crystal & symmetry & case & functional & remark & mask-induced best-focus difference between two pitches [nm] & thickness for OD 3 at 193 nm [nm] & image contrast of the mask's dense lines [%] & optical constant n of the film at a wavelength of 193 nm & film extinction coefficient at 193 nm \\
\hline
CaGdPd$_{2}$As$_{2}$ & #194 & gap: HSE06 & an index that was given by hand & with an index that was given by hand & 7.0 & 69 & 96.3 & 1.55 & 1.58 \\
CaF2-type nickel disilicide & - & gap: HSE06 & an index that was given by hand & with an index that was given by hand & 15.1 & 41 & 90.9 & 0.80 & 2.75 \\